{"compound": "Cd3Zn2S4Te", "space_group": "R3m, rhombohedral", "method": "r2SCAN meta-GGA", "volume of the unit cell (hexagonal axes) [Å³]": 743.4, "number of atoms in the cell": 30, "volume per atom [Å³]": 24.78}
{"compound": "elpasolite Cs2NaLaCl6", "space_group": "Fm-3m, cubic", "method": "LAK", "volume of the unit cell [Å³]": 1307, "number of formula units Z": 4, "volume per atom [Å³]": 32.66}
{"compound": "CsSn2Cl5", "space_group": "I4/mcm, tetragonal", "method": "PET-OMAD-S (machine-learned potential)", "volume of the unit cell [Å³]": 940.5, "number of atoms in the cell": 32}
{"compound": "SnC3", "space_group": "Imm2, orthorhombic", "method": "r²SCAN+rVV10", "volume of the unit cell [Å³]": 169.0, "number of atoms in the cell": 16}
{"compound": "Rb2PdH6", "space_group": "Fm-3m", "method": "r2SCAN meta-GGA", "volume of the unit cell [Å³]": 619.8, "number of formula units Z": 4, "volume per atom [Å³]": 17.22}
{"compound": "kotulskite (PdTe)", "space_group": "P63/mmc, hexagonal", "method": "DFT-LDA", "volume of the unit cell (Z = 2) [Å³]": 81.74}
{"compound": "Ba2CrZrO6", "space_group": "I4/mmm, tetragonal", "method": "r²SCAN+U", "volume of the unit cell [Å³]": 266.6, "number of formula units Z": 2}
{"compound": "Al4O5", "space_group": "P-1, triclinic", "method": "r2SCAN meta-GGA", "volume of the unit cell [Å³]": 506.0, "number of formula units Z": 6}
{"compound": "tI16-B2CO", "method": "vdW-DF2", "volume of the unit cell (16 atoms) [Å³]": 107.8}
{"compound": "Cd17Br32", "space_group": "R-3", "method": "r²SCAN+rVV10", "volume of the unit cell (hexagonal axes, 147 atoms) [Å³]": 4026}
{"compound": "Rb2SrSn2Se4", "space_group": "C2/m, monoclinic", "method": "r2SCAN meta-GGA", "volume of the unit cell (Z = 2) [Å³]": 601.8}
{"compound": "GaGeSiP", "space_group": "R3m", "method": "r2SCAN meta-GGA", "volume of the unit cell (hexagonal axes) [Å³]": 249.0, "number of atoms in the cell": 12, "volume per atom [Å³]": 20.75}
{"compound": "La12CoAuIn4", "space_group": "P-62m", "method": "HSE06 hybrid DFT", "volume of the unit cell [Å³]": 573.9, "number of atoms in the cell": 18}
{"compound": "Ca4As2BrI", "space_group": "R-3m", "method": "SevenNet-0 (machine-learned potential)", "volume of the unit cell (hexagonal axes, 24 atoms) [Å³]": 727.6}
{"compound": "Ca3Cu2Pb2P4", "space_group": "P-3m1", "method": "vdW-DF3-opt2", "volume of the unit cell (Z = 1) [Å³]": 244.0, "volume per atom [Å³]": 22.18}
{"compound": "CaPd3Cu2", "space_group": "P6/mmm, hexagonal", "method": "r2SCAN meta-GGA", "volume of the unit cell [Å³]": 100.8, "number of formula units Z": 1}